Formula	Symmetry	System	experimental value	Theory	Remark	Result
AgCuAl2Te4	I-42m	-	-	r²SCAN+rVV10	-	incompressibility 55 GPa
La4Cu3Al	Pmm2	-	-	r2SCAN meta-GGA	-	average QTAIM atomic volume of La 27.3 Å³; average QTAIM atomic volume of Cu 24.3 Å³; average QTAIM atomic volume of Al 26.1 Å³
Tl2GeSe3	P-1	Se vacancy, site 2i at 0.24 0.78 0.08, in the growth that favours it most	-	r²SCAN+rVV10 with HSE06 band edges	further charges may be stable; From another starting structure this defect rearranged the whole cell, so a lower form exists, its energies are upper limits, and its levels may be wrong	formation energy (E_F = E_g/2) 0.78 eV
InPd3Pt2	P2_1/m	-	-	r2SCAN meta-GGA	-	average QTAIM atomic volume of Pd 15.2 Å³; average QTAIM atomic volume of Pt 17.6 Å³; average QTAIM atomic volume of In 13.6 Å³
ordered CdSn0.5Ge0.5P2	I-4	+3.6% isotropic strain within the (100) plane	-	HSE06 hybrid DFT	-	calculated smallest valence-to-conduction band gap at the same k-point 1.037 eV; elastic strain energy 18.18 meV/atom; avg. in-plane stress (+ = tension) 3.268 GPa
amorphous 72.6HfO2–27.4Sc2O3 (mol%)	-	-	-	r²SCAN+rVV10	a learned potential made the glass	electronic contribution to the dielectric constant 4.43; static dielectric constant 20.9
Ac2AgCsF8	P2/m	-	-	r²SCAN + SOC	-	r²SCAN bandgap including SOC 3.56 eV
PdIn8Sn2	C2/m	-	-	r2SCAN meta-GGA	-	unscreened Drude plasma energy 5.90 eV; smallest principal Drude plasma energy ħω_p 4.84 eV; position of the lowest plasmon resonance 11.72 eV; −ε_1/ε_2 at 633 nm 1.1; α_s (opaque sample) 19 %; luminous transmittance of a 10 nm thick film 14 %
Ba(ClO3)2·H2O	C2/c	mobile electrons	-	r²SCAN + SOC	-	peak thermoelectric power factor per relaxation time at 300 K 16 ×10¹⁰ W/(m K² s); peak thermoelectric power factor per relaxation time at 600 K 27 ×10¹⁰ W/(m K² s); peak thermoelectric power factor per relaxation time at 900 K 32 ×10¹⁰ W/(m K² s)
AlCLi	P6_3mc	-	-	HSE06+D3	-	calculated E_gap 2.6 eV
TlCaPO4·6H2O	Pmn21	-	-	r²SCAN+rVV10	-	density 2.97 g/cm3; energy above the convex hull of competing phases 8 meV/atom; E_coh 4.08 eV per atom
BaF5Mn	P2_12_12_1	at T = 300 K	-	r²SCAN+U	-	third-order anharmonic force in classically sampled thermal configurations as a percent of the harmonic force 20; 4ph percentage of the scattering rate of heat-carrying modes 13; coherences' conductivity κ_C as a percentage of total lattice thermal conductivity 34
CrOSe2U	C2/m	-	-	r2SCAN meta-GGA	-	formation energy -1.9 eV per atom
Sc2In3GaN6	P3m1	neutral Ga-on-Sc antisite (site 1 of 2), 36-atom cell	-	DD-RSH-CAM	-	calculated largest E_g near the Fermi energy 2.257 eV; calculated E_LUMO − E_HOMO 2.257 eV
3R-niobium diselenide	R3m	-	-	BEEF-vdW	-	minimum optical phonon frequency ω_min at the Γ point (imaginary modes negative) 123.8 cm-1
AgHgIS	P2_12_12_1	-	AgHgIS (high-temperature orthorhombic): density 6.67 g/cm³ (directly measured density)	r²SCAN+rVV10	-	energy above hull (E_hull) 0.0 meV/atom; E_coh 2.37 eV per atom; density 6.73 g/cm3; DFT+SOC formation energy -0.260 eV per atom